r2SCAN predicts that N substituting for O in V2ThPbO8 [No. 82] has a room-temperature linewidth of the acceptor emission band of 0.64 eV and a Huang-Rhys factor of the defect of 11.6.